First-principles data

We ran PBEsol on PbGe3 (I-42d) and found that its unit cell volume (16 atoms) is 429.5 Å³ and its volume per atom is 26.84 Å³.
When MoVS4 (P-6m2, no. 187) is calculated with rev-vdW-DF2, the cell volume V (6 atoms) is 104.6 Å³ and the volume per atom is 17.43 Å³.
We ran r²SCAN+U on double perovskite Ca2CoReO6 and found that its unit cell volume is 231.0 Å³, its number of atoms in the cell is 20 and its volume per atom is 11.55 Å³.
When C19H20O4 (P1) is calculated with r²SCAN+rVV10, the unit cell volume is 368.1 Å³, the number of formula units Z is 1 and the volume per atom is 8.560 Å³.
We ran r2SCAN on ZrCoSiH (P4/nmm, no. 129) and found that its cell volume (8 atoms) is 91.76 Å³ and its volume per atom is 11.47 Å³.
When Bi2(SO3)(SO4)2 (Cc) is calculated with r2SCAN, the unit cell volume (64 atoms) is 956.2 Å³.
We ran PW91 on Li2NiZrO4 (C2/m) and found that its conventional cell volume (Z = 2) is 161.3 Å³ and its volume per atom is 10.08 Å³.
We ran r²SCAN+U on Rb3Co2O5 (P1) and found that its volume of the conventional unit cell (10 atoms) is 178.3 Å³.
When thallous arsenate (Tl3AsO4) (P63, no. 173) is calculated with r2SCAN, the unit cell volume (Z = 2) is 344.3 Å³.
When Ba2YWO6 (Fm-3m) is calculated with r2SCAN, the unit cell volume (Z = 4) is 593.2 Å³.
When NiAs-type magnesium selenide (P63/mmc, no. 194) is calculated with r²SCAN+SOC, the unit-cell volume is 82.20 Å³ and the number of formula units Z is 2.
We ran r2SCAN on CaBeO2 (I-42d, no. 122) and found that its unit cell volume is 161.6 Å³, its number of formula units Z is 4 and its volume per atom is 10.10 Å³.
When Ca2BN2H (Pnma, no. 62) is calculated with r2SCAN, the volume of the unit cell is 333.1 Å³ and the number of formula units Z is 4.
We ran PBEsol on Co5Ru4 (I4/mmm, no. 139) and found that its unit cell volume is 207.3 Å³ and its number of atoms in the cell is 18.
We ran PBEsol on fcc copper and found that its unit cell volume is 45.03 Å³, its number of atoms in the cell is 4 and its volume per atom is 11.26 Å³.
When NbNiTl (F-43m, no. 216) is calculated with r²SCAN+rVV10, the cell volume V is 213.8 Å³ and the number of atoms in the cell is 12.
We ran PBEsol on Co2Al5 (P63/mmc, no. 194) and found that its unit cell volume is 377.2 Å³, its number of atoms in the cell is 28 and its volume per atom is 13.47 Å³.
We ran r²SCAN+rVV10 on Cs3NaAg2P2 (Pm) and found that its volume of the unit cell is 256.7 Å³ and its number of atoms in the cell is 8.
We ran MACE-MPA-0+D3(BJ) (machine-learned potential) on Cu4In3GaO8 (C2/m) and found that its conventional cell volume (32 atoms) is 426.2 Å³.
We ran PET-OMAD-S (machine-learned potential) on BaGe3 (P63/mmc) and found that its cell volume (8 atoms) is 196.8 Å³.
We ran LDA on Na2PdPt (Fm-3m, no. 225) and found that its volume of the conventional unit cell is 258.9 Å³ and its number of atoms in the cell is 16.
When W4Mo (R-3m, no. 166) is calculated with EAM (force field), the volume of the unit cell (hexagonal axes) is 238.3 Å³, the number of formula units Z is 3 and the volume per atom is 15.88 Å³.
When ZnMnSiO5 (P-1, no. 2) is calculated with r²SCAN+U, the conventional cell volume is 164.8 Å³ and the number of formula units Z is 2.
We ran r2SCAN on WHf2SiO8 (Pm, no. 6) and found that its unit-cell volume (Z = 1) is 131.6 Å³ and its volume per atom is 10.97 Å³.